Computed values

We ran r²SCAN on rhombohedral Ca$_{2}$Pd$_{3}$P [R-3m, #166] and found that its volume of the unit cell (hexagonal axes) is 322.7 Å³ and its number of formula units Z is 3.
When Na2Li2NbO4 [P2/c] is calculated with r²SCAN, the volume of the unit cell is 434.9 Å³, the number of atoms in the cell is 36 and the volume per atom is 12.08 Å³.
When cubic La$_{12}$Co$_{6}$Pt [Im-3, #204] is calculated with r²SCAN, the volume of the unit cell (Z = 2) is 1010 Å³.
We ran r²SCAN on Heusler Co$_{2}$FeGe and found that its volume of the unit cell (Z = 4) is 185.3 Å³ and its volume per atom is 11.58 Å³.
When InGaB2P4 [Amm2] is calculated with GGA-PBEsol, the volume of the unit cell is 264.7 Å³ and the number of formula units Z is 2.
We ran r2SCAN+U on orthorhombic Ba$_{3}$FeSbO$_{7}$ [Cmcm, #63] and found that its volume of the unit cell is 711.4 Å³ and its number of atoms in the cell is 48.
When orthorhombic platinum monogermanide is calculated with PET-MAD-S 1.6 (machine-learned potential), the volume of the unit cell is 131.5 Å³ and the number of formula units Z is 4.
When TiWCu [P4/nmm] is calculated with r²SCAN, the volume of the unit cell is 87.48 Å³ and the number of atoms in the cell is 6.
We ran HSE on TaTiNbAu [P4mm] and found that its volume of the unit cell (Z = 1) is 69.44 Å³.
When monoclinic Na$_{2}$YSbTe$_{4}$ [P2/m, #10] is calculated with r²SCAN, the volume of the unit cell is 254.3 Å³ and the number of atoms in the cell is 8.
When rhombohedral SiGe [R-3m, #166] is calculated with GFN1-xTB (tight binding), the volume of the unit cell (hexagonal axes) is 278.0 Å³ and the number of formula units Z is 6.
We ran optB88-vdW on WSTe [R3m] and found that its volume of the unit cell (hexagonal axes, 9 atoms) is 197.6 Å³.
We ran r²SCAN on orthorhombic Gd$_{2}$Pt [Pnma, #62] and found that its volume of the unit cell (12 atoms) is 308.5 Å³ and its volume per atom is 25.71 Å³.
When CsCl-type MgAu is calculated with LAK, the volume of the unit cell is 36.37 Å³, the number of atoms in the cell is 2 and the volume per atom is 18.18 Å³.
We ran vdW-DF3-opt2 on orthorhombic KAgCu$_{2}$Br$_{4}$ [I222, #23] and found that its volume of the unit cell is 434.1 Å³ and its number of atoms in the cell is 16.
When Ca3Pt2Bi3 [Cmcm] is calculated with r2SCAN+rVV10, the volume of the unit cell (32 atoms) is 824.3 Å³.
We ran r2SCAN+rVV10 on cubic LiLa$_{3}$Se$_{4}$ [Pm-3m, #221] and found that its volume of the unit cell is 218.7 Å³, its number of formula units Z is 1 and its volume per atom is 27.34 Å³.
We ran GGA-PBE on monoclinic LuGa$_{2}$AlO$_{6}$ [Cm, #8] and found that its volume of the unit cell (Z = 2) is 233.5 Å³.
We ran GGA-PBEsol on rhombohedral Ba$_{2}$Au$_{6}$ZnGa [R-3m, #166] and found that its volume of the unit cell (hexagonal axes) is 708.8 Å³, its number of atoms in the cell is 30 and its volume per atom is 23.63 Å³.
We ran GGA-PBEsol on hexagonal Ni$_{3}$Fe [P6$_{3}$/mmc, #194] and found that its volume of the unit cell is 84.63 Å³ and its number of formula units Z is 2.
We ran HSE on monoclinic Ca$_{4}$P$_{2}$Te [C2/m, #12] and found that its volume of the unit cell (14 atoms) is 470.0 Å³ and its volume per atom is 33.57 Å³.
We ran r²SCAN on tetragonal YHfIr$_{2}$ [P4/mmm, #123] and found that its volume of the unit cell (4 atoms) is 74.79 Å³.
We ran GGA-PBEsol on ZrNbAlC [P63mc] and found that its volume of the unit cell is 124.1 Å³, its number of formula units Z is 2 and its volume per atom is 15.51 Å³.
When orthorhombic LaGaSe$_{2}$ [Pmn2$_{1}$, #31] is calculated with MACE-MPA-0 (machine-learned potential), the volume of the unit cell (Z = 2) is 202.7 Å³ and the volume per atom is 25.34 Å³.
When tetragonal HgZnSn$_{2}$Sb$_{4}$ [I-4, #82] is calculated with r2SCAN+rVV10, the volume of the unit cell is 524.0 Å³, the number of formula units Z is 2 and the volume per atom is 32.75 Å³.
We ran GGA-PBEsol on orthorhombic InAlB$_{2}$Sb$_{2}$P$_{2}$ [Pmm2, #25] and found that its volume of the unit cell is 157.1 Å³, its number of atoms in the cell is 8 and its volume per atom is 19.64 Å³.
When tetragonal LaB$_{12}$Si [P4/mmm, #123] is calculated with GGA-PBEsol, the volume of the unit cell is 140.2 Å³ and the number of atoms in the cell is 14.
When B2 ruthenium monosilicide is calculated with PET-MAD-S 1.6 (machine-learned potential), the volume of the unit cell (Z = 1) is 24.75 Å³.
We ran r2SCAN+rVV10 on TlLuS2 [R-3m] and found that its volume of the unit cell (hexagonal axes) is 295.0 Å³, its number of formula units Z is 3 and its volume per atom is 24.58 Å³.
We ran r2SCAN+U on triclinic K$_{2}$AgCoF$_{6}$ [P-1, #2] and found that its volume of the unit cell is 301.8 Å³ and its number of atoms in the cell is 20.
When rhombohedral cesium nitrate [R3m, #160] is calculated with GGA-PBEsol, the volume of the unit cell (hexagonal axes, 15 atoms) is 307.0 Å³.
When hexagonal AlBN$_{2}$ [P-6m2, #187] is calculated with rev-vdW-DF2, the volume of the unit cell is 148.7 Å³ and the number of formula units Z is 3.